Computed values

PET-OMat-S (machine-learned potential) predicts that RhPd (R-3m) has a unit-cell volume (hexagonal axes, Z = 3) of 87.72 Å³ and a volume per atom of 14.62 Å³.
r2SCAN predicts that BePuO4(OH) (C2/c, no. 15) has a unit-cell volume (Z = 4) of 384.0 Å³.
r2SCAN gives La2BC (C2/m, no. 12) a unit-cell volume (16 atoms) of 380.5 Å³.
r2SCAN gives SmCoGa4 (Cmcm, no. 63) a unit-cell volume (24 atoms) of 411.6 Å³.
r²SCAN+D3(BJ)-ATM predicts that Na2AlGaTe4 (I-42m) has a unit-cell volume of 455.6 Å³ and a number of formula units Z of 2.
HSE06 predicts that Ru2BiPb3 (C2/m, no. 12) has a unit-cell volume (Z = 4) of 604.5 Å³ and a volume per atom of 25.19 Å³.
r2SCAN predicts that beta-Zr (Im-3m, no. 229) has a unit-cell volume of 45.84 Å³, a number of atoms in the cell of 2 and a volume per atom of 22.92 Å³.
rev-vdW-DF2 gives Cu2MoCl6 (R-3, no. 148) a unit-cell volume (hexagonal axes) of 582.8 Å³ and a number of atoms in the cell of 27.
r2SCAN gives Ta3Ru (Fm-3m, no. 225) a unit-cell volume (16 atoms) of 265.8 Å³.
optB88-vdW gives NbWMo2 (Imm2) a unit-cell volume (8 atoms) of 132.0 Å³ and a volume per atom of 16.50 Å³.
SevenNet-0 (machine-learned potential) predicts that MoPt3 (P63/mmc) has a unit-cell volume of 124.8 Å³ and a number of formula units Z of 2.
HSEsol+SOC predicts that HfZrMo3Cr (R3m, no. 160) has a unit-cell volume (hexagonal axes) of 301.3 Å³ and a number of atoms in the cell of 18.
EAM (force field) gives Pd (Fm-3m) a unit-cell volume of 58.88 Å³ and a number of atoms in the cell of 4.
r2SCAN gives LiSrP (P63/mmc) a unit-cell volume (6 atoms) of 133.1 Å³.
r²SCAN+rVV10 predicts that 2H-WS2 (P63/mmc) has a unit-cell volume of 108.8 Å³ and a number of formula units Z of 2.
r2SCAN predicts that NbVAs2Te2 (C2/c) has a unit-cell volume of 499.5 Å³, a number of formula units Z of 4 and a volume per atom of 20.81 Å³.
PET-OMat-S (machine-learned potential) predicts that Ti4Ag3 (I4/mmm, no. 139) has a unit-cell volume of 243.8 Å³ and a number of formula units Z of 2.
r2SCAN predicts that CdGePSb (R3m, no. 160) has a unit-cell volume (hexagonal axes) of 328.3 Å³ and a number of formula units Z of 3.
SevenNet-l3i5 (machine-learned potential) gives Al2CTe (R3m, no. 160) a unit-cell volume (hexagonal axes, Z = 3) of 222.4 Å³.
r2SCAN predicts that Hg5S2Te3 (Imm2, no. 44) (remark: doubtful: two programs disagree under PBEsol) has a unit-cell volume of 626.9 Å³ and a number of formula units Z of 2.
LAK gives InAl4N5 (Imm2) a unit-cell volume of 228.9 Å³ and a number of atoms in the cell of 20.
PBE+D3(BJ) gives FeOCl-type HfNCl a unit-cell volume of 114.9 Å³ and a number of atoms in the cell of 6.
mBEEF predicts that rutile SnO2 (P42/mnm) has a unit-cell volume (Z = 2) of 72.92 Å³.
PET-MAD-S 1.6 (machine-learned potential) predicts that Pd10InHgSe2 (I4/mmm, no. 139) has a unit-cell volume (Z = 2) of 464.1 Å³ and a volume per atom of 16.57 Å³.